Computed values

[r2SCAN] zirconium cobalt nickel silicide Zr2Co3NiSi4 (P-4m2) (remark: doubtful): average volume per atom = 13 A^3/atom
[HSE06] tantalum niobium molybdenum silicide TaNb2Mo2Si10 (Fmmm) (remark: doubtful: it includes the strain energy of another functional's geometry): heat of formation = -0.5 eV atom⁻¹
[PBEsol] Mg4SnC2Sb (P-6m2): heat of formation = 0.3 eV atom⁻¹
[r2SCAN] Y3Zn2Ga intermetallic (P-3m1): average volume per atom = 23 A^3/atom
[r²SCAN and HSE06] gadolinium iron aluminum sulfide Gd3FeAlS7 (P6_3): ε_inf = 6.42, ε_ion = 9.71, refractive index (RI) = 2.53, linear birefringence = 0.018, sub-gap reflectivity R = 0.189, optical polarizability = 38.6 Å³ per formula unit
[r²SCAN+rVV10] lanthanum indium germanide La3In4Ge (I4/mcm), (112) facet: E_surf = 1.0 J m-2
[r2SCAN] neodymium cobalt phosphide NdCo2P2 (I4/mmm): heat of formation = -1.0 eV atom⁻¹
[r2SCAN] scandium cobalt nickel carbide ScCo2NiC (P4/mmm): elastic stiffness constant C11 = 379 GPa, elastic stiffness constant C12 = 91.1 GPa, elastic stiffness constant C13 = 98.4 GPa, elastic stiffness constant C33 = 362 GPa, elastic stiffness constant C44 = 68.3 GPa, elastic stiffness constant C66 = 63.0 GPa
[r²SCAN+rVV10] LiMgGaO3 (Cmc21): average volume per atom = 11 A^3/atom
[r2SCAN] zinc germanide Zn5Ge (Cmmm): ε1 at 633 nm = -38, imaginary permittivity ε″ at 633 nm = 27
[r²SCAN+U] V2P3O10 (P21/m): elastic stiffness constant C46 = 16.0 GPa
[r²SCAN+rVV10] AlSb(110)/AgGaTe2(110) stack (remark: not checked against measurements): band offset VBM(AlSb) − VBM(AgGaTe2) = 0.09 eV, band offset CBM(AlSb) − CBM(AgGaTe2) = 0.73 eV